Computed values

FeSi5 (space group I4/mcm) was studied in HSE06, where its conventional cell volume (24 atoms) equals 306.5 Å³.